{"formula": "Cs2Ti2NbTe5", "sg": "P-6m2, #187", "case": "double counting: fixed, bands: r2scan, kelvin: 600", "xc": "r²SCAN+DMFT at 600 K with a fixed double counting", "magnetic ions' share of the states at the poorer edge of the gap by DMFT, taken as 0 if there is no gap or a wide band sets it [%]": 0.00}
{"formula": "ScFeGe", "sg": "P-62m, #189", "case": "double counting: fixed, kelvin: 600", "xc": "r²SCAN+DMFT at 600 K with a fixed double counting", "magnetic ions' share of the states at the poorer edge of the gap by DMFT, taken as 0 if there is no gap or a wide band sets it [%]": 0.00}
{"formula": "CoNbTe2", "sg": "P2_1/c, #14", "case": "double counting: fixed, bands: r2scan, kelvin: 600", "xc": "r²SCAN+DMFT at 600 K with a fixed double counting", "magnetic ions' share of the states at the poorer edge of the gap by DMFT, taken as 0 if there is no gap or a wide band sets it [%]": 0.00}
{"formula": "YCo3GeB", "sg": "P6/mmm, #191", "xc": "PBEsol+DMFT at 600 K with a fixed double counting", "magnetic ions' share of the states at the poorer edge of the gap by DMFT, taken as 0 if there is no gap or a wide band sets it [%]": 0.00}
{"formula": "NbO", "sg": "Pm-3m", "xc": "PBEsol+DMFT at 600 K", "magnetic ions' share of the states at the poorer edge of the gap by DMFT, taken as 0 if there is no gap or a wide band sets it [%]": 0.00}
{"formula": "Ti6Mo2Mn11", "sg": "P-6m2, #187", "case": "double counting: fixed, bands: pbesol, kelvin: 600", "xc": "PBEsol+DMFT at 600 K with a fixed double counting", "magnetic ions' share of the states at the poorer edge of the gap by DMFT, taken as 0 if there is no gap or a wide band sets it [%]": 0.00}
{"formula": "NbV3O8", "sg": "Cm, #8", "xc": "r²SCAN+DMFT at 600 K", "magnetic ions' share of the states at the poorer edge of the gap by DMFT, taken as 0 if there is no gap or a wide band sets it [%]": 25}
{"formula": "YMoN2", "sg": "Pnma, #62", "xc": "r²SCAN+DMFT at 600 K", "magnetic ions' share of the states at the poorer edge of the gap by DMFT, taken as 0 if there is no gap or a wide band sets it [%]": 0.00}